First-principles data

With PET-MAD-S 1.6 (machine-learned potential), we obtain for a neutral Pt antisite on the Al site (11-fold site) in Al3Pt2 in P-3m1, #164 ((0001) biaxial strain ε = -0.8%, 45-atom cell, Al-rich limit) a defect formation energy of 4.08 eV.
With r2SCAN+rVV10, we obtain for RbVO3 (rubidium metavanadate) in Pbcm, #57 a shear modulus of 15.8 GPa and a Young's modulus of 41.1 GPa.
Calculations on SrRuH8 in Ccce with r²SCAN yield a density of 3.53 g/cm³, an energy above competing phases of 20 meV/atom and a cohesive energy of 2.97 eV/atom.
With r2SCAN+rVV10, we obtain for AgCl6Cs2Mo in Fm-3m, #225 a largest atomic moment of 2.06 μB, a magnetisation of 0.00 T and a lead of parallel spins over the best other order of -4 meV per magnetic atom.
Calculations on Pb2CdS3 in P-3m1 with LDA yield an energy of formation of -0.60 eV/atom.
Calculations on CaF2-type platinum dialuminide (external pressure of 4.5 GPa) with EAM (force field) yield a lowest optical phonon at the zone centre (negative if imaginary) of 230.2 cm⁻¹.
With r²SCAN, we obtain for FeNiBe6 in Pmmm a shear modulus of 104 GPa and a Young's modulus of 255 GPa.
With PET-OMAD-S (machine-learned potential), we obtain for PtRu3 in P-6m2, #187 a volume of 13.7 Å³/atom.
With GGA-PBEsol, we obtain for HfZn3 in Fm-3m, #225 (remark: without LO-TO splitting) a top optical phonon of 188 cm-1.
With r²SCAN, we obtain for BNaO4Ti in Pnma, #62 (remark: without LO-TO splitting) a top optical phonon of 1316 cm-1.
Calculations on Sc7Zr3Si6 in Amm2 with r²SCAN yield a density of 4.06 g/cm³, a cohesive energy of 5.40 eV/atom and a states at Fermi level of 0.581 per eV per atom.
With LAK, we obtain for AgCuI2 in I4/mcm, #140 (remark: doubtful: it includes the strain energy of another functional's geometry) an energy of formation of -0.05 eV/atom.